DFT results

Hf2Nb2Zn in I4/mmm / r2SCAN / ħω_ph at 50% of cumulative ρ(77 K) 12 meV
La2Cu2In in P4/mbm / r2SCAN / ħω_ph at 50% of cumulative ρ(77 K) 6.9 meV